Computed values

DFT-r2SCAN gives Ca2Pd2Au3 in C2/m a Fermi-level DOS including spin-orbit effects of 0.33 per eV per atom.

DFT-r2SCAN predicts that hexagonal In$_{3}$IrY$_{3}$Ge$_{2}$ in P$\bar{6}$2m has a stiffness coefficient c$_{11}$ of 158 GPa, a stiffness coefficient c$_{12}$ of 53.6 GPa, a stiffness coefficient c$_{13}$ of 59.9 GPa, a stiffness coefficient c$_{33}$ of 169 GPa and a stiffness coefficient c$_{44}$ of 74.1 GPa.

B1WC predicts that cubic PdCaTe in F$\bar{4}$3m has a mean atomic volume of 23.7 A^3/atom.

r²SCAN+U gives Ba3Bi2MnO9 in P-3m1 a Mn–O nearest-neighbor distance of 1.99 angstrom, a Bi–O nearest-neighbor distance of 2.15 angstrom and a Ba–O nearest-neighbor distance of 2.94 angstrom.

DFT-HSE06 gives interstitial H in LaTa3O9 in Pnma a (+/-) thermodynamic transition level above the valence band edge of 3.67 eV and a (+/-) thermodynamic transition level below the conduction band edge of 0.62 eV.

DFT-r2SCAN gives cubic Au$_{2}$CuPd in Fm$\bar{3}$m a Cu–Au nearest-neighbor distance of 2.72 angstrom and a Pd–Au nearest-neighbor distance of 2.72 angstrom.

HSE06+D3 predicts that orthorhombic AlZn$_{2}$CsTe$_{4}$ in C222$_{1}$ has a calculated minimum direct energy gap of 2.31 eV, a calculated E$_{g}$ (with SOC) of 2.09 eV, a volumetric mass density of 5.34 g cm⁻³ and an E$_{compound}$ − E$_{competing}$ phases of 40 meV atom⁻¹.

r²SCAN+U gives trigonal Pt$_{2}$CoO$_{6}$ in P$\bar{3}$1m an imaginary part of the dielectric constant due to interband transitions at 0.5 eV of 41, an imaginary part of the dielectric constant due to interband transitions at 0.75 eV of 14, an imaginary part of the dielectric constant due to interband transitions at 1 eV of 4.5, an imaginary part of the dielectric constant due to interband transitions at 1.25 eV of 3.8, an imaginary part of the dielectric constant due to interband transitions at 1.5 eV of 3.9 and an imaginary part of the dielectric constant due to interband transitions at 2 eV of 2.5.

DFT-r2SCAN gives hexagonal InMgLa in P$\bar{6}$2m an imaginary part of the dielectric constant due to interband transitions at 0.5 eV of 25, an imaginary part of the dielectric constant due to interband transitions at 0.75 eV of 41, an imaginary part of the dielectric constant due to interband transitions at 1 eV of 36, an imaginary part of the dielectric constant due to interband transitions at 1.25 eV of 37, an imaginary part of the dielectric constant due to interband transitions at 1.5 eV of 36 and an imaginary part of the dielectric constant due to interband transitions at 2 eV of 27.

DFT (LDA) predicts that monoclinic NiCoSi$_{2}$ in P2$_{1}$/m has a net magnetization of 0.08 μ_B/atom.

DFT-r2SCAN predicts that SrAl2S4 in Cccm has an electron effective mass m$_{n}$* (density of states) of 1.0 mₑ, a conduction band effective density of states N$_{c}$ at 300 K of 2.7e+19 cm⁻³, an energy separation between the two lowest conduction bands of 0.20 eV, a hole effective mass m$_{h}$* of 1.1 mₑ, a valence band DOS mass of 3.0 mₑ and an effective density of states in the valence band at 300 K of 1.3e+20 cm⁻³.

DFT-r2SCAN predicts that orthorhombic Al$_{6}$MgSc$_{5}$ in Immm has an unscreened Drude plasma energy of 2.90 eV, a smallest eigenvalue of the unscreened plasma frequency tensor of 2.43 eV, a lowest-energy plasmon of 14.46 eV, a −ε$_{1}$/ε$_{2}$ at 633 nm of 0.02, a solar-weighted absorptance of an optically thick sample of 42 % and a visible light transmittance of a 10 nm film of 18 %.

r²SCAN+U predicts that cubic Ni$_{2}$Cu$_{2}$BaF$_{12}$ in Pn$\bar{3}$ has a shear modulus G of 50 GPa and an E of 113 GPa.

DFT-r2SCAN predicts that rhombohedral PdIr$_{2}$Rh$_{4}$ in R$\bar{3}$m has an average partial charge on rhodium by Bader partitioning of 0.04 e, an average partial charge on iridium by Bader partitioning of -0.05 e and an average partial charge on palladium by Bader partitioning of -0.07 e.

r²SCAN+U+rVV10 predicts that MnH10C8O12 in #2 has a convex hull distance ΔE$_{hull}$ of 197 meV atom⁻¹ and a volumetric mass density of 2.06 g cm⁻³.

PET-OMat-S (machine-learned potential) predicts that tetragonal SnInAgS$_{4}$ in I$\bar{4}$ has a lowest zone-center optical phonon frequency (negative if imaginary) of 49.79 cm-1, a lattice thermal conductivity (κ$_{xx}$ + κ$_{yy}$ + κ$_{zz}$)/3 at 300 K of 2.326 W m⁻¹ K⁻¹, a κ$_{ph}$(300 K) perpendicular to the c axis of 2.258 W m⁻¹ K⁻¹, a lattice thermal conductivity κ$_{L}$ along c at 300 K of 2.463 W m⁻¹ K⁻¹ and a lattice thermal conductivity (κ$_{xx}$ + κ$_{yy}$ + κ$_{zz}$)/3 at 300 K with one isotope per element of 2.338 W m⁻¹ K⁻¹.

DFT-r2SCAN predicts that orthorhombic CdLi$_{2}$GeS$_{4}$ in Pmn2$_{1}$ has a phonon contribution to the Helmholtz free energy (T = 50 K) of 45 meV atom⁻¹, a phonon contribution to the Helmholtz free energy (T = 100 K) of 42 meV atom⁻¹, a phonon contribution to the Helmholtz free energy (T = 200 K) of 27 meV atom⁻¹, a phonon contribution to the Helmholtz free energy (T = 298 K) of 3 meV atom⁻¹, a phonon contribution to the Helmholtz free energy (T = 600 K) of -111 meV atom⁻¹ and a phonon contribution to the Helmholtz free energy (T = 1000 K) of -319 meV atom⁻¹.

MACE-MPA-0 (machine-learned potential) predicts that orthorhombic SnIrCoMn in Pmmm has a lowest zone-center optical phonon frequency (negative if imaginary) of 105.2 cm-1.

r²SCAN+SOC gives tetragonal Ru$_{5}$CrTa$_{2}$B$_{2}$ in P4/mbm a spin contribution to the magnetization of 0.16 T.

DFT-r2SCAN gives a self-trapped hole (STH) in tetragonal CaLi$_{2}$GeO$_{4}$ in I$\bar{4}$2m a polaron stabilization energy of 0.67 eV, a level position above the VBM of 2.09 eV and a distortion energy E$_{dist}$ of 1.42 eV.

r²SCAN+U+rVV10 predicts that linarite (PbCuSO$_{6}$H$_{2}$) has a convex hull distance ΔE$_{hull}$ of 0.0 meV atom⁻¹, a volumetric mass density of 5.44 g cm⁻³ and a formation energy E$_{f}$ calculated with spin–orbit coupling (SOC) of -1.329 eV atom⁻¹. In experiments on it, the density is 5.3 g/cm³ (linarite).

r²SCAN+rVV10 gives MoS$_{2}$ monolayer in contact with Ca$_{2}$N a rigid work of separation of 1.496 J/m², an equilibrium interlayer distance d$_{eq}$ of 2.56 angstrom, a contact work function of 3.575 eV and a sheet-induced vacuum level shift of 1.044 eV.

DFT-r2SCAN gives orthorhombic CuSmSrS$_{3}$ in Pnma (remark: 4f levels left out) a calculated band gap of 1.45 eV.

DFT-r2SCAN predicts that tetragonal PdSrBN in P4/nmm has a dip position in the reflection spectrum of 470 nm and a dip reflectivity R$_{dip}$ of 30 %.